First-principles data

PtFe2Co3 (P3m1, no. 156) by DFT (PBEsol) -> unit cell volume 70.63 Å³, number of formula units Z 1, volume per atom 11.77 Å³
Al3CO2 (P21/c, no. 14) by DFT (r2SCAN) -> conventional cell volume (24 atoms) 303.1 Å³
Al3CuAg (P3m1, no. 156) by DFT (PBEsol) -> volume of the conventional unit cell 79.95 Å³, number of formula units Z 1, volume per atom 15.99 Å³
AlInN2 (P3m1, no. 156) by PET-OMat-S (machine-learned potential) -> unit cell volume 53.00 Å³, number of formula units Z 1
Pb5Te3SSe (Cm, no. 8) by SevenNet-0 (machine-learned potential) -> volume of the conventional unit cell 652.1 Å³, number of formula units Z 2
BiNb5 (Cmmm, no. 65) by DFT (PBEsol) -> unit cell volume 222.2 Å³, number of formula units Z 2
HfCoO3 (Pnma, no. 62) by r2SCAN+U -> unit-cell volume (20 atoms) 229.8 Å³
In2SbTe3 (P-3m1, no. 164) by rev-vdW-DF2 -> volume of the unit cell (Z = 2) 371.7 Å³, volume per atom 30.97 Å³
MgAu3B (Pm-3m) by vdW-DF3-opt1 -> cell volume 83.11 Å³, number of atoms in the cell 5
Al2AgNi (Fm-3m, no. 225) by GAM -> volume of the conventional unit cell 229.3 Å³, number of formula units Z 4
Ag4Sc (I4/m, no. 87) by DFT (r2SCAN) -> volume of the unit cell (Z = 2) 177.5 Å³
ZnBaSbTe4 (C2/m, no. 12) by DFT (r2SCAN) -> unit cell volume 1067 Å³, number of formula units Z 4, volume per atom 38.12 Å³
GaFeMn3S6 (C2, no. 5) by DFT (r2SCAN) -> unit-cell volume (Z = 2) 471.2 Å³
Rh2Ga2Ge (P-3m1) by DFT (r2SCAN) -> cell volume 77.68 Å³, number of formula units Z 1
MoVO2 (P-3m1, no. 164) by DFT (PBE) (remark: doubtful) -> unit cell volume 38.68 Å³, number of formula units Z 1
ordered CdSe0.25S0.75 (I-42m, no. 121) by r2SCAN+rVV10 -> unit cell volume 413.3 Å³, number of atoms in the cell 16, volume per atom 25.83 Å³